DFT results

With r2SCAN+rVV10, we obtain for melt-quenched amorphous Al₀.₅₉Si₀.₂₆Zr₀.₁₅O₁.₇₀₅ (remark: a learned potential made the glass; this method failed its lab check; its conductivities tend to be low) a 600 K thermal conductivity by the Allen-Feldman (AF) method of 1.35 W/(m K). Calculations on amorphous Al60La33Mg7 oxynitride with 21% N with r2SCAN+rVV10 (remark: a learned potential made the glass; this method failed its lab check; its conductivities tend to be low) yield a 100 K thermal conductivity by the Allen-Feldman (AF) method of 0.388 W/(m K), a 150 K thermal conductivity by the Allen-Feldman (AF) method of 0.572 W/(m K), a 200 K thermal conductivity by the Allen-Feldman (AF) method of 0.710 W/(m K), a 250 K thermal conductivity by the Allen-Feldman (AF) method of 0.809 W/(m K), a 400 K thermal conductivity by the Allen-Feldman (AF) method of 0.971 W/(m K) and a 500 K thermal conductivity by the Allen-Feldman (AF) method of 1.02 W/(m K).